Task: estimate the r2SCAN with HSE06 band edges result for crystalline Pt<sub>3</sub>Ag/amorphous ZrO<sub>2</sub>, interfacial oxygen 2 nm⁻² (remark: a learned potential made the glass; doubtful).
Answer: hole barrier height 2.251 eV

Task: estimate the r2SCAN with hybrid band edges result for amorphous Al<sub>0.5</sub>Ca<sub>0.5</sub>O<sub>0.76</sub>N<sub>0.33</sub>/GaN (remark: a learned potential made the glass).
Answer: valence-band offset ΔE<sub>v</sub> (barrier for holes) -0.356 eV

Task: estimate the r2SCAN with HSE06 band edges result for crystalline Ti<sub>3</sub>AlN<sub>4</sub>/amorphous HfO<sub>2</sub>, interfacial oxygen 7 nm⁻² (remark: a learned potential made the glass; doubtful).
Answer: hole barrier height 2.753 eV

Q: What does r2SCAN with HSE06 band edges give for Rh3Nb on amorphous HfO2 (remark: a learned potential made the glass; doubtful)?
A: The hole barrier height is 3.475 eV.

Task: estimate the r2SCAN+rVV10 with HSE06 band edges result for monolayer BiOBr on Ti(0001) (remark: the sheet didn't stay whole; this method failed a lab check: a barrier's change between two contacts, against spectra).
Answer: hole barrier height 2.91 eV

Q: What does r2SCAN with HSE06 band edges give for In<sub>3</sub>Co/amorphous ZrO<sub>2</sub> (remark: a learned potential made the glass; doubtful)?
A: The hole barrier height is 3.925 eV.

Task: estimate the r2SCAN with HSE06 band edges result for crystalline Mo<sub>3</sub>HfC<sub>4</sub>/amorphous Al<sub>2</sub>O<sub>3</sub>, interfacial oxygen 4.5 nm⁻² (remark: a learned potential made the glass; doubtful).
Answer: hole barrier height 4.012 eV

Q: What does r2SCAN with HSE06 band edges give for Ca3Ru on amorphous SiO2 (remark: a learned potential made the glass; doubtful)?
A: The hole barrier height is 6.216 eV.

Q: What does r2SCAN with hybrid band edges give for amorphous Si<sub>0.9</sub>Al<sub>0.1</sub>O<sub>0.43</sub>N<sub>1.01</sub>/GaN (remark: a learned potential made the glass)?
A: The valence-band offset ΔE<sub>v</sub> (barrier for holes) is -0.075 eV.

Q: What does r2SCAN+rVV10 with HSE06 band edges give for I4/mcm CoSn2(110) on P4/nmm BiOF(001) (remark: this method failed a lab check: a barrier's change between two metals on one substrate)?
A: The hole barrier height is 3.63 eV.

Task: estimate the r2SCAN with HSE06 band edges result for Cu/amorphous Al<sub>2</sub>O<sub>3</sub> (remark: a learned potential made the glass; doubtful).
Answer: hole barrier height 4.255 eV

Task: estimate the r2SCAN with HSE06 band edges result for largely disordered AuLu/amorphous ZrO<sub>2</sub>, interfacial oxygen 2 nm⁻² (remark: a learned potential made the glass; doubtful).
Answer: hole barrier height 4.358 eV

Q: What does r2SCAN with HSE06 band edges give for a LuSi contact to β-Ga<sub>2</sub>O<sub>3</sub>(100) (remark: this method failed its lab check)?
A: The hole barrier height is 4.06 eV.

Task: estimate the r2SCAN with HSE06 band edges result for crystalline Ti<sub>3</sub>ZrC<sub>4</sub>/amorphous HfO<sub>2</sub>, interfacial oxygen 4.5 nm⁻² (remark: a learned potential made the glass; doubtful).
Answer: hole barrier height 4.281 eV

Task: estimate the r2SCAN with hybrid band edges result for amorphous Hf<sub>0.5</sub>Zr<sub>0.5</sub>O<sub>1.71</sub>N<sub>0.19</sub>/4H-SiC (remark: a learned potential made the glass).
Answer: valence-band offset ΔE<sub>v</sub> (barrier for holes) 1.53 eV

Q: What does r2SCAN with HSE06 band edges give for crystalline Zr3ScN4 on amorphous ZrO2 with 2 O/nm² between them (remark: a learned potential made the glass; doubtful)?
A: The hole barrier height is 4.063 eV.

Task: estimate the r2SCAN with HSE06 band edges result for CoY/amorphous SiO<sub>2</sub> (remark: a learned potential made the glass; doubtful).
Answer: hole barrier height 6.18 eV

Q: What does r2SCAN with hybrid band edges give for amorphous Nb<sub>0.7</sub>B<sub>0.3</sub>O<sub>2.2</sub>/GaN (remark: a learned potential made the glass)?
A: The valence-band offset ΔE<sub>v</sub> (barrier for holes) is 1.551 eV.

Q: What does r2SCAN with HSE06 band edges give for crystalline Ta<sub>3</sub>WN<sub>4</sub>/amorphous ZrO<sub>2</sub>, interfacial oxygen 2 nm⁻² (remark: a learned potential made the glass; doubtful)?
A: The hole barrier height is 3.22 eV.

Q: What does r2SCAN with hybrid band edges give for amorphous Hf<sub>0.7</sub>Ca<sub>0.3</sub>O<sub>1.7</sub>/GaN (remark: a learned potential made the glass)?
A: The valence-band offset ΔE<sub>v</sub> (barrier for holes) is 1.087 eV.

Q: What does r2SCAN+rVV10 with HSE06 band edges give for P42/mnm RuO2(101) on I4/mmm Bi2O2Se(112) (remark: this method failed a lab check: a barrier's change between two metals on one substrate)?
A: The hole barrier height is 0.73 eV.

Task: estimate the r2SCAN+rVV10 with HSE06 band edges result for a cubic VN(100)/orthorhombic PdSe<sub>2</sub>(001) stack (remark: this method failed a lab check: a barrier's change between two metals on one substrate).
Answer: hole barrier height 0.46 eV

Task: estimate the r2SCAN with HSE06 band edges result for LaNb/amorphous ZrO<sub>2</sub> (remark: a learned potential made the glass; doubtful).
Answer: hole barrier height 4.344 eV

Q: What does r2SCAN with HSE06 band edges give for crystalline IrMo/amorphous ZrO<sub>2</sub>, interfacial oxygen 4.5 nm⁻² (remark: a learned potential made the glass; doubtful)?
A: The hole barrier height is 3.196 eV.

Task: estimate the r2SCAN with hybrid band edges result for amorphous Al0.8B0.2O0.6N0.6 on GaN (remark: a learned potential made the glass).
Answer: valence-band offset ΔE<sub>v</sub> (barrier for holes) -0.0340 eV

Q: What does r2SCAN with HSE06 band edges give for crystalline Mo<sub>3</sub>Ru/amorphous HfO<sub>2</sub>, interfacial oxygen 2 nm⁻² (remark: a learned potential made the glass; doubtful)?
A: The hole barrier height is 3.661 eV.

Task: estimate the r2SCAN with HSE06 band edges result for WZr on amorphous Al2O3 (remark: a learned potential made the glass; doubtful).
Answer: hole barrier height 4.657 eV

Task: estimate the r2SCAN with HSE06 band edges result for crystalline Hf on amorphous ZrO2 with 2 O/nm² between them (remark: a learned potential made the glass; doubtful).
Answer: hole barrier height 4.289 eV

Task: estimate the r2SCAN with hybrid band edges result for amorphous B1O1.29N0.14 on 4H-SiC (remark: a learned potential made the glass).
Answer: valence-band offset ΔE<sub>v</sub> (barrier for holes) 2.835 eV

Q: What does r2SCAN with HSE06 band edges give for crystalline Ta<sub>3</sub>AlN<sub>4</sub>/amorphous HfO<sub>2</sub>, interfacial oxygen 2 nm⁻² (remark: a learned potential made the glass; doubtful)?
A: The hole barrier height is 3.729 eV.

Task: estimate the r2SCAN with HSE06 band edges result for W3Si on amorphous ZrO2 (remark: a learned potential made the glass; doubtful).
Answer: hole barrier height 3.787 eV

Task: estimate the r2SCAN with HSE06 band edges result for crystalline Ti<sub>3</sub>ZrN<sub>4</sub>/amorphous HfSiO<sub>4</sub>, interfacial oxygen 2 nm⁻² (remark: a learned potential made the glass; doubtful).
Answer: hole barrier height 4.331 eV